Formula; Symmetry; Theory; Remark; Result
Ba2CrO5STa; I4mm; HSE06 hybrid DFT; not the ground state; "unit cell volume (20 atoms) 294.4 Å³; volume per atom 14.72 Å³"
Ru3Ge4As3; Im-3m; r2SCAN+rVV10; -; "cell volume V 646.0 Å³; number of atoms in the cell 40"
B6Ba2Ir3Os3Sr; I-4m2; r2SCAN meta-GGA; -; unit cell volume (30 atoms) 531.3 Å³
F6SiTl2; Fm-3m; r2SCAN+rVV10; -; volume of the unit cell (36 atoms) 578.9 Å³
tin oxide (SnO); I4/m; rev-vdW-DF2; -; "volume of the conventional unit cell 348.2 Å³; number of atoms in the cell 16"
intermetallic ScMgGaAl5; P4/mmm; DFT (PBEsol); -; cell volume V (Z = 1) 136.2 Å³
Ti2V2Cu; Fmmm; r2SCAN meta-GGA; -; "cell volume V 286.9 Å³; number of atoms in the cell 20"
strontium niobium gallium oxide (Sr2NbGaO6); Fm-3m; MACE-MPA-0 (machine-learned potential); -; cell volume (40 atoms) 511.2 Å³
Ga2SeTe; P-3m1; DFT-LDA; -; "cell volume V 209.3 Å³; number of formula units Z 2; volume per atom 26.16 Å³"
MgGaAl2ZrN5; R3m; r2SCAN meta-GGA; -; "cell volume (hexagonal axes) 334.8 Å³; number of atoms in the cell 30"
indium bromide (InBr); Cmcm; PET-OMAD-S+D3(BJ) (machine-learned potential); -; unit cell volume (8 atoms) 228.6 Å³
C15 PrPt2; -; revPBE+D3; -; "conventional cell volume 459.1 Å³; number of formula units Z 8"
calcium magnesium bismuth hydride (CaMgBiH); P4/nmm; TPSSh; -; "volume of the conventional unit cell 175.5 Å³; number of atoms in the cell 8"
intermetallic RhAu8; I4/mmm; r2SCAN meta-GGA; -; "volume of the conventional unit cell 307.6 Å³; number of atoms in the cell 18; volume per atom 17.09 Å³"
BiFO; P3_121; DFT (PBE); -; volume of the conventional unit cell (Z = 6) 295.0 Å³
hafnium nitride (Hf2N); R-3m; r2SCAN+SOC; -; "volume of the conventional unit cell (hexagonal axes) 139.1 Å³; number of atoms in the cell 9"
indium silver oxide (InAg3O2); Cmce; DFT (PBEsol); -; "unit cell volume 444.1 Å³; number of formula units Z 4"
intermetallic Ca3Cu2Al7; R-3m; r2SCAN meta-GGA; -; volume of the unit cell (hexagonal axes, 36 atoms) 685.8 Å³
Au3Ag3Al2; P-62m; EAM (force field); -; "cell volume 139.5 Å³; number of formula units Z 1"
strontium magnesium germanide (SrMg4Ge3); P4/mmm; r2SCAN meta-GGA; -; "unit cell volume 180.1 Å³; number of atoms in the cell 8; volume per atom 22.51 Å³"
intermetallic Ni7In3; C2/m; r2SCAN meta-GGA; -; cell volume V (Z = 2) 262.6 Å³
Pb2CGe; P3m1; HSEsol+SOC; -; unit cell volume (Z = 3) 283.8 Å³
intermetallic LuMgAg; P-62m; r2SCAN meta-GGA; -; "cell volume (9 atoms) 200.3 Å³; volume per atom 22.26 Å³"
CsLiSO4; P4/nbm; r2SCAN meta-GGA; -; "unit cell volume (Z = 2) 251.7 Å³; volume per atom 17.98 Å³"